orthorhombic Ba1 P1 Pt2 (Fddd, No. 70)
functional: PET-MAD-S 1.6 (machine-learned potential)
unit cell volume (Z = 8): 842.6 Å³

ZnCoSi2O6 (C2/c)
functional: HSE06 hybrid DFT
cell volume V: 447.6 Å³
number of atoms in the cell: 40
volume per atom: 11.19 Å³

tetragonal Cd4 S5 Sn1 (I4/mmm, No. 139)
functional: HSEsol
conventional cell volume: 406.7 Å³
number of atoms in the cell: 20

Pd7Te (Fm-3m)
functional: DFT (PBEsol)
cell volume: 489.1 Å³
number of formula units Z: 4